Calculated properties

V3SBr4Cl3 (No. 8) was studied in r2SCAN+U+rVV10 shifted to the HSE06 gap, where its calculated onset energy in excess of the band gap Eg equals 0.02 eV, its direct absorption edge (α = 10 μm⁻¹) equals 2.52 eV, its coefficient of direct absorption for 589 nm light equals 0.00 per μm and its ideal solar cell efficiency η (thickness L = 0.5 μm, direct absorption) equals 14.4 %.
Within r2SCAN+U shifted to the HSE06 gap, Ca2NiRhO6 (P21/c) is found to have a calculated onset energy in excess of the band gap Eg of 0.04 eV, a direct absorption edge (α = 10 μm⁻¹) of 1.27 eV, a coefficient of direct absorption for 589 nm light of 48 per μm and an ideal solar cell efficiency η (thickness L = 0.5 μm, direct absorption) of 31.6 %.
LaUMoO6 (No. 163) was studied in r2SCAN+U shifted to the HSE06 gap, where its calculated onset energy in excess of the band gap Eg equals 0.02 eV, its direct absorption edge (α = 10 μm⁻¹) equals 2.53 eV, its coefficient of direct absorption for 589 nm light equals 0.65 per μm and its ideal solar cell efficiency η (thickness L = 0.5 μm, direct absorption) equals 23.2 %.
Sr2YFe2AlO7 (No. 46) was studied in r2SCAN+U shifted to the HSE06 gap, where its calculated onset energy in excess of the band gap Eg equals 0.38 eV, its direct absorption edge (α = 10 μm⁻¹) equals 4.58 eV, its coefficient of direct absorption for 589 nm light equals 0.00 per μm and its ideal solar cell efficiency η (thickness L = 0.5 μm, direct absorption) equals 8.3 %.
Co2P5O16 (No. 13) was studied in r2SCAN+U shifted to the HSE06 gap, where its calculated onset energy in excess of the band gap Eg equals 0.12 eV, its direct absorption edge (α = 10 μm⁻¹) equals 1.44 eV and its ideal solar cell efficiency η (thickness L = 0.5 μm, direct absorption) equals 29.3 %.
La2MnZrS6 (No. 14) was studied in r2SCAN shifted to the HSE06 gap, where its calculated onset energy in excess of the band gap Eg equals 0.25 eV, its direct absorption edge (α = 10 μm⁻¹) equals 2.81 eV, its coefficient of direct absorption for 589 nm light equals 0.00 per μm and its ideal solar cell efficiency η (thickness L = 0.5 μm, direct absorption) equals 11.1 %.
Zr2Pd2InBi (I-42d) was studied in r2SCAN shifted to the HSE06 gap, where its calculated onset energy in excess of the band gap Eg equals 0.28 eV, its direct absorption edge (α = 10 μm⁻¹) equals 1.37 eV, its coefficient of direct absorption for 589 nm light equals 53 per μm and its ideal solar cell efficiency η (thickness L = 0.5 μm, direct absorption) equals 15.0 %.
Sr3GaP3 (No. 64) was studied in r2SCAN+rVV10 shifted to the HSE06 gap, where its calculated onset energy in excess of the band gap Eg equals 0.37 eV, its direct absorption edge (α = 10 μm⁻¹) equals 2.45 eV, its coefficient of direct absorption for 589 nm light equals 4.2 per μm and its ideal solar cell efficiency η (thickness L = 0.5 μm, direct absorption) equals 22.1 %.
Within r2SCAN+rVV10 shifted to the HSE06 gap, Tb2TeS2 (No. 71) (remark: 4f levels left out) is found to have a calculated onset energy in excess of the band gap Eg of 0.38 eV, a direct absorption edge (α = 10 μm⁻¹) of 2.97 eV, a coefficient of direct absorption for 589 nm light of 0.00 per μm and an ideal solar cell efficiency η (thickness L = 0.5 μm, direct absorption) of 5.1 %.
Within r2SCAN+rVV10 shifted to the HSE06 gap, MgGe2Te3 (No. 71) is found to have a calculated onset energy in excess of the band gap Eg of 0.54 eV, a direct absorption edge (α = 10 μm⁻¹) of 1.14 eV, a coefficient of direct absorption for 589 nm light of 73 per μm and an ideal solar cell efficiency η (thickness L = 0.5 μm, direct absorption) of 8.6 %.
MgFe4(PO4)4 (No. 2) was studied in r2SCAN+U shifted to the HSE06 gap, where its calculated onset energy in excess of the band gap Eg equals 1.33 eV, its direct absorption edge (α = 10 μm⁻¹) equals 2.81 eV, its coefficient of direct absorption for 589 nm light equals 0.067 per μm and its ideal solar cell efficiency η (thickness L = 0.5 μm, direct absorption) equals 7.2 %.
Within r2SCAN+rVV10 shifted to the HSE06 gap, SrAg2Te2 (P-3m1) is found to have a calculated onset energy in excess of the band gap Eg of 0.09 eV, a direct absorption edge (α = 10 μm⁻¹) of 2.76 eV, a coefficient of direct absorption for 589 nm light of 3.2 per μm and an ideal solar cell efficiency η (thickness L = 0.5 μm, direct absorption) of 24.7 %.
LaTm3S6 (No. 11) was studied in r2SCAN shifted to the HSE06 gap (remark: 4f levels left out), where its calculated onset energy in excess of the band gap Eg equals 0.78 eV, its direct absorption edge (α = 10 μm⁻¹) equals 3.74 eV, its coefficient of direct absorption for 589 nm light equals 0.029 per μm and its ideal solar cell efficiency η (thickness L = 0.5 μm, direct absorption) equals 8.3 %.
CsLiZrS3 (Cmcm) was studied in r2SCAN shifted to the HSE06 gap, where its calculated onset energy in excess of the band gap Eg equals 0.28 eV, its direct absorption edge (α = 10 μm⁻¹) equals 2.84 eV, its coefficient of direct absorption for 589 nm light equals 0.00 per μm and its ideal solar cell efficiency η (thickness L = 0.5 μm, direct absorption) equals 11.2 %.
Within r2SCAN+rVV10 shifted to the HSE06 gap, Cs2RbBi (No. 194) is found to have a calculated onset energy in excess of the band gap Eg of 0.37 eV, a direct absorption edge (α = 10 μm⁻¹) of 1.53 eV, a coefficient of direct absorption for 589 nm light of 14 per μm and an ideal solar cell efficiency η (thickness L = 0.5 μm, direct absorption) of 6.5 %.
Within r2SCAN+rVV10 shifted to the HSE06 gap, CsBaPaS4 (I4mm) is found to have a calculated onset energy in excess of the band gap Eg of 0.66 eV, a direct absorption edge (α = 10 μm⁻¹) of 3.04 eV, a coefficient of direct absorption for 589 nm light of 0.00 per μm and an ideal solar cell efficiency η (thickness L = 0.5 μm, direct absorption) of 5.8 %.
Na3YPu2S6 (No. 12) was studied in r2SCAN shifted to the HSE06 gap, where its calculated onset energy in excess of the band gap Eg equals 0.65 eV, its direct absorption edge (α = 10 μm⁻¹) equals 2.82 eV, its coefficient of direct absorption for 589 nm light equals 0.00 per μm and its ideal solar cell efficiency η (thickness L = 0.5 μm, direct absorption) equals 7.6 %.
Rb2Te3 (Pnma) was studied in r2SCAN+rVV10 shifted to the HSE06 gap, where its calculated onset energy in excess of the band gap Eg equals 0.56 eV, its direct absorption edge (α = 10 μm⁻¹) equals 2.03 eV and its ideal solar cell efficiency η (thickness L = 0.5 μm, direct absorption) equals 17.1 %.
Within r2SCAN shifted to the HSE06 gap, Rb3MoN3 (Cmcm) is found to have a calculated onset energy in excess of the band gap Eg of 0.05 eV, a direct absorption edge (α = 10 μm⁻¹) of 2.31 eV, a coefficient of direct absorption for 589 nm light of 0.00 per μm and an ideal solar cell efficiency η (thickness L = 0.5 μm, direct absorption) of 17.6 %.
monoclinic Cu2GeS3 was studied in r2SCAN shifted to the HSE06 gap, where its calculated onset energy in excess of the band gap Eg equals 0.05 eV, its direct absorption edge (α = 10 μm⁻¹) equals 1.73 eV, its coefficient of direct absorption for 589 nm light equals 20 per μm and its ideal solar cell efficiency η (thickness L = 0.5 μm, direct absorption) equals 31.7 %.
Within r2SCAN+rVV10 shifted to the HSE06 gap, Tl3BSe3 (No. 11) is found to have a calculated onset energy in excess of the band gap Eg of 0.63 eV, a direct absorption edge (α = 10 μm⁻¹) of 2.33 eV, a coefficient of direct absorption for 589 nm light of 2.8 per μm and an ideal solar cell efficiency η (thickness L = 0.5 μm, direct absorption) of 17.5 %.
Within r2SCAN+U shifted to the HSE06 gap, K3Ca2MoO6 (No. 12) is found to have a calculated onset energy in excess of the band gap Eg of 0.01 eV, a direct absorption edge (α = 10 μm⁻¹) of 4.03 eV, a coefficient of direct absorption for 589 nm light of 3.6 per μm and an ideal solar cell efficiency η (thickness L = 0.5 μm, direct absorption) of 7.7 %.
KBiSnI6 (No. 149) was studied in r2SCAN+rVV10 shifted to the HSE06 gap, where its calculated onset energy in excess of the band gap Eg equals 0.11 eV, its direct absorption edge (α = 10 μm⁻¹) equals 3.55 eV, its coefficient of direct absorption for 589 nm light equals 0.00 per μm and its ideal solar cell efficiency η (thickness L = 0.5 μm, direct absorption) equals 7.7 %.
Ca2TiTaO6 (No. 11) was studied in r2SCAN+U shifted to the HSE06 gap, where its calculated onset energy in excess of the band gap Eg equals 0.50 eV, its direct absorption edge (α = 10 μm⁻¹) equals 2.89 eV, its coefficient of direct absorption for 589 nm light equals 0.25 per μm and its ideal solar cell efficiency η (thickness L = 0.5 μm, direct absorption) equals 14.6 %.